DFT results

| crystal | symmetry | method | remark | magnetic moment [μB per formula unit] |
|---|---|---|---|---|
| Y10Pt5Sn | P4/nbm | r2SCAN | the magnetic order is undecided | 0.99 |
| CuInSnS4 | P4122 | r2SCAN | - | 0.00 |
| BeCO$_{3}$ | No. 152 | r2SCAN+rVV10 | - | 0.00 |
| LuBiWO6 | Cc | HSE06 | - | 0.00 |
| cubic Na$_{3}$SbS$_{4}$ | - | PBEsol | - | 0.00 |
| perovskite HfCaO$_{3}$ | - | HSE06 | - | 0.00 |
| TiCo$_{2}$Ca$_{3}$O$_{8}$ | No. 4 | PBE+U | - | 0.00 |
| NiEuGe$_{3}$ | No. 107 | r2SCAN | other calculations of this phase find no net moment | 6.81 |
| Ca$_{4}$GeSiO$_{8}$ | No. 11 | r2SCAN+rVV10 | - | 0.00 |
| BaCs$_{3}$I$_{5}$ | No. 8 | r2SCAN | - | 0.00 |
| Mg$_{4}$Li$_{4}$Si$_{3}$ | No. 71 | r2SCAN | - | 0.00 |
| SnIrFeTi | No. 216 | r2SCAN | - | 0.00 |
| CuV2S4 | Fd-3m | r2SCAN0 | - | 3.00 |
| Sc$_{2}$CF | No. 141 | r2SCAN | - | 0.00 |
| Bi$_{2}$Se$_{3}$O$_{10}$ | No. 15 | r2SCAN | - | 0.00 |
| Li3MgNi4O8 | P-1 | r2SCAN | - | 1.00 |
| ErSb$_{2}$O$_{4}$Cl | No. 123 | HSE06 | another spin order may be lower | 3.00 |
| Pb$_{2}$O$_{3}$ | No. 14 | HSE06 | - | 0.00 |
| chalcopyrite ZnSiAs$_{2}$ | - | r2SCAN | - | 0.00 |
| Fe$_{3}$Pt$_{2}$CoMn$_{2}$ | No. 38 | r2SCAN | another spin order may be lower | 19.14 |
| LiRbSb$_{2}$O$_{6}$ | No. 162 | HSE06 | - | 0.00 |
| tetragonal LiYO2 | I41/amd | r2SCAN | - | 0.00 |
| Nb$_{2}$VN$_{3}$ | No. 71 | LAK | another spin order may be lower | 1.65 |
| Be$_{3}$Zr$_{2}$ScSi$_{3}$ | No. 189 | r2SCAN | - | 0.00 |
| Cu$_{4}$Ho$_{3}$Ge$_{4}$ | No. 71 | r2SCAN | 4f moments left out | 0.00 |
| CrIn$_{2}$ZnCl$_{6}$ | No. 8 | r2SCAN+U+rVV10 | - | 0.00 |
| CdAu$_{2}$Mg$_{3}$ | No. 164 | r2SCAN | - | 0.00 |
| CuNi$_{3}$ | No. 139 | r2SCAN | - | 1.93 |
| MoCo4Cu | I422 | BEEF-vdW | another spin order may be lower | 3.42 |
| AlCsAs$_{2}$S$_{5}$ | No. 5 | r2SCAN+rVV10 | - | 0.00 |
| Mn4OsGe | Cmmm | r2SCAN | another spin order may be lower | 10.85 |
| Al$_{2}$RhCo | No. 123 | r2SCAN+rVV10 | - | 0.38 |